Crystal  Symmetry  Theory  Result  observed
tetragonal intermetallic Zr2MnZn  P4/mmm  r2SCAN  site-resolved magnetic moment (Zr) -0.50 Bohr magnetons; site-resolved magnetic moment (Mn) 3.48 Bohr magnetons  -
trigonal AcScPuO6 (actinium scandium plutonium oxide)  P-31c  r2SCAN+U  site-resolved magnetic moment (Pu) 2.12 Bohr magnetons; site-resolved magnetic moment (O) -0.08 Bohr magnetons  -
Cu2Cr3HfS8  Pmna  r2SCAN  site-resolved magnetic moment (Cu) -0.13 Bohr magnetons  -
orthorhombic intermetallic MnCo3Zn  Cmcm  r2SCAN  site-resolved magnetic moment (Mn) 3.20 Bohr magnetons; site-resolved magnetic moment (Zn) -0.08 Bohr magnetons  -
CrRhAsO6  P-31c  r2SCAN+U  site-resolved magnetic moment (Cr) 2.18 Bohr magnetons; site-resolved magnetic moment (Rh) -0.20 Bohr magnetons; site-resolved magnetic moment (O) -0.07 Bohr magnetons  -
monoclinic Cs3La2PuS6 (cesium lanthanum plutonium sulfide)  C2/m  r2SCAN+rVV10  site-resolved magnetic moment (Pu) 4.75 Bohr magnetons  -
tetragonal ScMnCoGe2 (scandium manganese cobalt germanide)  I-4m2  r2SCAN  site-resolved magnetic moment (Sc) -0.06 Bohr magnetons; site-resolved magnetic moment (Mn) 3.15 Bohr magnetons; site-resolved magnetic moment (Co) 1.06 Bohr magnetons; site-resolved magnetic moment (Ge) -0.06 Bohr magnetons  -
tetragonal Sr2MnRhO6 (strontium manganese rhodium oxide)  I4/m  r2SCAN+U  site-resolved magnetic moment (Mn) 2.64 Bohr magnetons; site-resolved magnetic moment (Rh) 0.57 Bohr magnetons  -
monoclinic Rb3UCl7 (rubidium uranium chloride)  Cm  r2SCAN+U  site-resolved magnetic moment (U) 1.88 Bohr magnetons  -
trigonal EuCdO2H2Cl2  P3m1  r2SCAN  site-resolved magnetic moment (Eu) 6.61 Bohr magnetons  -
monoclinic CrTi2F9 (chromium titanium fluoride)  C2  r2SCAN+U  site-resolved magnetic moment (Cr) 2.38 Bohr magnetons; site-resolved magnetic moment (Ti) -0.70 Bohr magnetons  -
orthorhombic Ce  Cmcm  r2SCAN  site-resolved magnetic moment (Ce) 0.12 Bohr magnetons  Ce (phase not stated): ordered moment = 0.62 μB (for Ce, 4.2 K, neutron diffraction)
cubic intermetallic ZrMnRuRh  F-43m  r2SCAN  site-resolved magnetic moment (Zr) -0.11 Bohr magnetons; site-resolved magnetic moment (Mn) 3.94 Bohr magnetons; site-resolved magnetic moment (Ru) 0.39 Bohr magnetons; site-resolved magnetic moment (Rh) 0.37 Bohr magnetons  -
trigonal La9Sn3N2 (lanthanum tin nitride)  P-3m1  r2SCAN  site-resolved magnetic moment (N) 0.05 Bohr magnetons  -
tetragonal intermetallic Fe5Ga2Al  I4/mmm  r2SCAN  site-resolved magnetic moment (Ga) -0.09 Bohr magnetons; site-resolved magnetic moment (Al) -0.09 Bohr magnetons  -
monoclinic CoMn3P4O16  Pm  r2SCAN+U  site-resolved magnetic moment (Co) 2.98 Bohr magnetons  -
monoclinic RbTl2PuCl6 (rubidium thallium plutonium chloride)  P2_1/c  r2SCAN+U  site-resolved magnetic moment (Pu) 4.72 Bohr magnetons  -
CsLiUCl6  P312  r2SCAN+U  site-resolved magnetic moment (U) 1.89 Bohr magnetons  -
tetragonal Ni14AlP (nickel aluminum phosphide)  P4/mmm  r2SCAN  site-resolved magnetic moment (Al) -0.04 Bohr magnetons  -
trigonal KLiNpCl6 (potassium lithium neptunium chloride)  P-31c  r2SCAN+rVV10  site-resolved magnetic moment (Np) 2.86 Bohr magnetons  -
rhombohedral Ga2EuSb2O7  R32  r2SCAN  site-resolved magnetic moment (Eu) 6.72 Bohr magnetons  -
Y12ZrIn3  P4/mmm  r2SCAN  site-resolved magnetic moment (Zr) -0.57 Bohr magnetons  -
cubic intermetallic HfTiFe4  F-43m  r2SCAN  site-resolved magnetic moment (Hf) -0.51 Bohr magnetons; site-resolved magnetic moment (Ti) -1.14 Bohr magnetons; site-resolved magnetic moment (Fe) 2.49 Bohr magnetons  -
triclinic MnInF6 (manganese indium fluoride)  P-1  r2SCAN+U  site-resolved magnetic moment (Mn) 3.32 Bohr magnetons  -